Simulation summary

crystal  space group  functional  remark  result
antifluorite K2S  -  r²SCAN  -  volume of the conventional unit cell 406.6 Å³; number of atoms in the cell 12
Hf3N4  C2/m  r2SCAN-L  -  volume of the unit cell (Z = 2) 182.7 Å³
Cu2Te2S  C2/m  GGA-PBEsol  -  unit cell volume (20 atoms) 437.6 Å³; volume per atom 21.88 Å³
MgCd3SeTe3  R3m  PET-OMAD-S (machine-learned potential)  -  unit cell volume (hexagonal axes, 24 atoms) 774.2 Å³; volume per atom 32.26 Å³
Ba2Zn4Al2SiGe  Amm2  HISS  -  unit cell volume (20 atoms) 435.1 Å³
ordered Sn0.25Ge0.125Si0.625  Pmm2  HISS  -  unit cell volume (8 atoms) 186.8 Å³; volume per atom 23.34 Å³
TlHf2GeTe2  P63/mmc  r2SCAN+rVV10  -  volume of the conventional unit cell (Z = 2) 311.5 Å³
Sc4RhAu2Ga  R-3m  GGA-PBEsol  -  cell volume (hexagonal axes, Z = 3) 435.4 Å³
CaC2-I  -  AM05  -  unit cell volume 94.07 Å³; number of atoms in the cell 6; volume per atom 15.68 Å³
ReSSe  C2/m  DFT-LDA  -  volume of the conventional unit cell (Z = 4) 210.3 Å³
CsLiLaCl5  C2/c  r2SCAN+rVV10  -  unit cell volume (32 atoms) 1065 Å³
CrNiAuPd  Pmmm  GGA-PBEsol  -  unit-cell volume (Z = 1) 55.03 Å³; volume per atom 13.76 Å³
Nb5Pt  Cmmm  r²SCAN  -  volume of the conventional unit cell (12 atoms) 208.9 Å³; volume per atom 17.41 Å³
CsGeB3O7  Pna21  r²SCAN  -  unit cell volume 663.8 Å³; number of formula units Z 4
InSnSiN3  P63  r2SCAN+rVV10  -  unit cell volume (Z = 6) 573.5 Å³
GaAlPSb  R3m  PET-OMat-S (machine-learned potential)  -  cell volume V (hexagonal axes) 301.2 Å³; number of formula units Z 3; volume per atom 25.10 Å³
BaCo2P4  I4/mmm  r²SCAN  -  unit cell volume (Z = 2) 239.3 Å³
MnP-type PdSn  -  PET-MAD-S 1.6 (machine-learned potential)  -  unit-cell volume (Z = 4) 156.5 Å³; volume per atom 19.57 Å³
Rh3Sb  P63/mmc  r²SCAN  -  cell volume V 121.2 Å³; number of formula units Z 2
BeBr2  Ibam  BLYP  it relaxed far from the starting structure  unit cell volume (12 atoms) 1111 Å³
B1 CrC  -  r2SCAN+rVV10  -  cell volume V 70.34 Å³; number of atoms in the cell 8; volume per atom 8.792 Å³
CuO  P42/mmc  r²SCAN  -  cell volume (4 atoms) 43.04 Å³; volume per atom 10.76 Å³
Zr6CN5  P-3m1  PET-OMat-S (machine-learned potential)  -  conventional cell volume (12 atoms) 147.6 Å³
La2Co4SiGe3  Amm2  r²SCAN  -  unit cell volume 335.1 Å³; number of formula units Z 2